Computed values

1. CeYSeS (space group R3m): DFT-r2SCAN unscreened intraband plasma energy 3.22 eV, lowest-energy plasmon 2.87 eV, spectral width of the transmission window above the plasmon 0.00 eV, localized surface plasmon resonance quality factor −ε1/ε2 at 633 nm 0.79, solar absorptance of an opaque sample 42 %, light transmittance τv of a 10 nm layer 61 %
2. BaCa2Cu2Ge2 (space group R-3m): DFT-r2SCAN unscreened intraband plasma energy 1.73 eV, unscreened plasma energy (minimum over polarisation directions) 1.54 eV, lowest-energy plasmon 11.67 eV, solar absorptance of an opaque sample 59 %, light transmittance τv of a 10 nm layer 26 %, spectral extent of optical hyperbolicity 0.00 eV
3. Sc5S6 (space group C2/m): DFT-r2SCAN unscreened intraband plasma energy 4.22 eV, unscreened plasma energy (minimum over polarisation directions) 3.76 eV, lowest-energy plasmon 1.97 eV, spectral width of the transmission window above the plasmon 0.74 eV, localized surface plasmon resonance quality factor −ε1/ε2 at 633 nm 0.02, solar absorptance of an opaque sample 52 %
4. Ca5Zn4 (space group C2/m): DFT-r2SCAN unscreened intraband plasma energy 3.91 eV, unscreened plasma energy (minimum over polarisation directions) 2.40 eV, lowest-energy plasmon 10.53 eV, localized surface plasmon resonance quality factor −ε1/ε2 at 633 nm 2.0, solar absorptance of an opaque sample 24 %, light transmittance τv of a 10 nm layer 51 %
5. RbPdSe (space group C2/m): r2SCAN+rVV10 unscreened intraband plasma energy 3.11 eV, unscreened plasma energy (minimum over polarisation directions) 0.12 eV, lowest-energy plasmon 2.36 eV, spectral width of the transmission window above the plasmon 0.74 eV, solar absorptance of an opaque sample 68 %, light transmittance τv of a 10 nm layer 85 %
6. FrPd2Cl8 (space group P2/m): r2SCAN+rVV10 unscreened intraband plasma energy 2.57 eV, unscreened plasma energy (minimum over polarisation directions) 0.09 eV, lowest-energy plasmon 3.45 eV, spectral width of the transmission window above the plasmon 4.52 eV, solar absorptance of an opaque sample 64 %, light transmittance τv of a 10 nm layer 56 %
7. Ba2ScPt4Sn3 (space group P-4m2): DFT-r2SCAN unscreened intraband plasma energy 3.34 eV, unscreened plasma energy (minimum over polarisation directions) 2.14 eV, lowest-energy plasmon 11.91 eV, localized surface plasmon resonance quality factor −ε1/ε2 at 633 nm 0.27, solar absorptance of an opaque sample 45 %, light transmittance τv of a 10 nm layer 39 %
8. Bi3Se2S2 (space group C2/m): r2SCAN+rVV10 unscreened intraband plasma energy 3.13 eV, unscreened plasma energy (minimum over polarisation directions) 1.46 eV, lowest-energy plasmon 16.85 eV, solar absorptance of an opaque sample 57 %, light transmittance τv of a 10 nm layer 30 %, spectral extent of optical hyperbolicity 0.55 eV
9. Hf5Sn2C3 (space group R-3m): DFT-r2SCAN unscreened intraband plasma energy 4.75 eV, unscreened plasma energy (minimum over polarisation directions) 3.09 eV, lowest-energy plasmon 19.01 eV, solar absorptance of an opaque sample 46 %, light transmittance τv of a 10 nm layer 27 %, spectral extent of optical hyperbolicity 0.00 eV
10. ScCr2Al4 (space group I4/mmm): DFT-r2SCAN unscreened intraband plasma energy 2.70 eV, unscreened plasma energy (minimum over polarisation directions) 1.36 eV, lowest-energy plasmon 16.02 eV, solar absorptance of an opaque sample 48 %, light transmittance τv of a 10 nm layer 21 %, spectral extent of optical hyperbolicity 0.07 eV
11. HfRu5Al4 (space group P4/mmm): DFT-r2SCAN unscreened intraband plasma energy 5.79 eV, unscreened plasma energy (minimum over polarisation directions) 4.37 eV, lowest-energy plasmon 22.78 eV, solar absorptance of an opaque sample 41 %, light transmittance τv of a 10 nm layer 40 %, spectral extent of optical hyperbolicity 0.00 eV
12. V4CN (space group P21/c): DFT-r2SCAN unscreened intraband plasma energy 3.94 eV, unscreened plasma energy (minimum over polarisation directions) 3.75 eV, solar absorptance of an opaque sample 42 %, light transmittance τv of a 10 nm layer 18 %, average interband dielectric loss factor ε″ over the 800–2500 nm band 37
13. RhPdCuSb (space group F-43m): DFT-r2SCAN unscreened intraband plasma energy 6.39 eV, lowest-energy plasmon 18.02 eV, localized surface plasmon resonance quality factor −ε1/ε2 at 633 nm 0.24, solar absorptance of an opaque sample 40 %, light transmittance τv of a 10 nm layer 41 %, average interband dielectric loss factor ε″ over the 800–2500 nm band 10
14. Sc8IrPd2 (space group C2/m): DFT-r2SCAN unscreened intraband plasma energy 1.71 eV, unscreened plasma energy (minimum over polarisation directions) 1.38 eV, lowest-energy plasmon 12.71 eV, solar absorptance of an opaque sample 49 %, light transmittance τv of a 10 nm layer 31 %, spectral extent of optical hyperbolicity 0.00 eV
15. NiPd2Ge4 (space group R-3m): DFT-r2SCAN unscreened intraband plasma energy 6.23 eV, unscreened plasma energy (minimum over polarisation directions) 4.35 eV, lowest-energy plasmon 16.72 eV, localized surface plasmon resonance quality factor −ε1/ε2 at 633 nm 0.27, solar absorptance of an opaque sample 34 %, light transmittance τv of a 10 nm layer 22 %
16. LaY2HfN4 (space group P2/m): DFT-r2SCAN unscreened intraband plasma energy 4.57 eV, unscreened plasma energy (minimum over polarisation directions) 4.39 eV, lowest-energy plasmon 1.64 eV, interband absorption edge 0.72 eV, spectral width of the transmission window above the plasmon 0.44 eV, solar absorptance of an opaque sample 56 %
17. Ba2Ca (space group R-3m): DFT-r2SCAN unscreened intraband plasma energy 1.33 eV, unscreened plasma energy (minimum over polarisation directions) 1.11 eV, lowest-energy plasmon 7.03 eV, localized surface plasmon resonance quality factor −ε1/ε2 at 633 nm 0.67, solar absorptance of an opaque sample 42 %, light transmittance τv of a 10 nm layer 47 %
18. Sc2Mg2IrIn6 (space group P4/mmm): DFT-r2SCAN unscreened intraband plasma energy 4.10 eV, unscreened plasma energy (minimum over polarisation directions) 2.88 eV, lowest-energy plasmon 12.71 eV, localized surface plasmon resonance quality factor −ε1/ε2 at 633 nm 0.20, solar absorptance of an opaque sample 40 %, light transmittance τv of a 10 nm layer 25 %
19. MgZn2-type ScTc2: DFT-r2SCAN unscreened intraband plasma energy 4.39 eV, unscreened plasma energy (minimum over polarisation directions) 4.33 eV, lowest-energy plasmon 10.36 eV, localized surface plasmon resonance quality factor −ε1/ε2 at 633 nm 0.27, solar absorptance of an opaque sample 33 %, light transmittance τv of a 10 nm layer 16 %
20. Ba2La3S6 (space group C2/m): r2SCAN+rVV10 unscreened intraband plasma energy 2.24 eV, unscreened plasma energy (minimum over polarisation directions) 2.14 eV, lowest-energy plasmon 1.05 eV, interband absorption edge 3.18 eV, spectral width of the transmission window above the plasmon 2.13 eV, solar absorptance of an opaque sample 80 %
21. RuRhGa2 (space group Fm-3m): DFT-r2SCAN unscreened intraband plasma energy 6.23 eV, lowest-energy plasmon 19.96 eV, solar absorptance of an opaque sample 45 %, light transmittance τv of a 10 nm layer 31 %, average interband dielectric loss factor ε″ over the 800–2500 nm band 11
22. Sc2Cu2Si3 (space group Cmcm): DFT-r2SCAN unscreened intraband plasma energy 2.90 eV, unscreened plasma energy (minimum over polarisation directions) 1.98 eV, lowest-energy plasmon 16.69 eV, solar absorptance of an opaque sample 47 %, light transmittance τv of a 10 nm layer 21 %, spectral extent of optical hyperbolicity 0.00 eV
23. YNiGa3 (space group I-4m2): DFT-r2SCAN unscreened intraband plasma energy 4.89 eV, unscreened plasma energy (minimum over polarisation directions) 4.69 eV, lowest-energy plasmon 14.70 eV, solar absorptance of an opaque sample 45 %, light transmittance τv of a 10 nm layer 27 %, spectral extent of optical hyperbolicity 0.00 eV
24. NbNi4Ag (space group F-43m): DFT-r2SCAN unscreened intraband plasma energy 2.34 eV, lowest-energy plasmon 9.08 eV, localized surface plasmon resonance quality factor −ε1/ε2 at 633 nm 0.22, solar absorptance of an opaque sample 36 %, light transmittance τv of a 10 nm layer 19 %, average interband dielectric loss factor ε″ over the 800–2500 nm band 69